DFT results

Q: What does r²SCAN+SOC give for Co15La2Mg2 in R-3m, #166?
A: The spin magnetisation is 1.07 T.

Task: estimate the r²SCAN+SOC result for Fr3MnBr5 in I4/mcm.
Answer: spin magnetisation 0.16 T

Q: What does r²SCAN+SOC give for CoIrMn4Si2 in P-4m2, #115?
A: The spin magnetisation is 0.60 T.